crystal  symmetry  method  R(450 nm) [%]  R(550 nm) [%]  R(633 nm) [%]  R(650 nm) [%]
As3Ba2Pt  Fmmm  r²SCAN+rVV10  42  41  41  42
RhPtGe2  Pmc21  r²SCAN  52  51  49  49
ordered ScSn0.5Ge0.5  P2_1/m  r²SCAN  45  44  45  44
AgBa3O9Te2  P-3m1  r²SCAN  18  14  15  14
Fe3RhTa2  P6_3/mmc  r²SCAN  56  61  62  62
AgZn2  Cmcm  r²SCAN  67  60  61  67
Ir3Ni  Imm2  r²SCAN  66  67  69  69
InPd4Sr2Zn3  P-4m2  r²SCAN  51  67  71  70
Ga3RuSc3Sn2  P-62m  r²SCAN  55  50  47  48
Na2AgPbF6  R3  r²SCAN  4  1  1  3
GaSi3Ti2  Amm2  r²SCAN  51  50  50  50
Ag4Au8Ga  Pmm2  r²SCAN  53  84  88  88
AgFr2I6Tl  Fm-3m  r²SCAN+rVV10  13  11  9  9
InSbSn  R3m  r²SCAN+rVV10  75  73  73  74
In7Sr2  P-3m1  r²SCAN  65  65  70  70
VMnRuAl  F-43m  r²SCAN  53  57  58  57
MnNbPd6  P4/mmm  r²SCAN  61  64  63  64
Rh4TiZn2Zr  P4/mmm  r²SCAN  52  36  52  54
MgCuZn  Imma  r²SCAN  61  71  74  75
Ba2Cu4Zn5  C2/m  r²SCAN  57  67  70  71
Pt3AuZn2  P4/mmm  r²SCAN  54  61  62  62
Ga3PtRu2Sc3  P-62m  r²SCAN  58  49  46  48
ScHfSb2  R-3m  r²SCAN  41  41  41  41
As2Rh3Sb2  P2_1/c  r²SCAN  47  49  52  52
FeIr2  P-3m1  r²SCAN  65  68  73  74
AsBiSb  C2/m  r²SCAN+rVV10  69  62  62  62
AsGeRh2  Pmn2_1  r²SCAN  48  52  51  51
N5Nb4  I4/m  r²SCAN  39  61  66  67
CaGaSi  P-6m2  r²SCAN  51  36  27  27
In6LaPd  P4/mmm  r²SCAN  66  63  61  61
NiI2F2  Cmmm  r²SCAN+U+rVV10  46  42  37  37
HfN6Nb3Sc2  C2/m  r²SCAN  59  70  70  70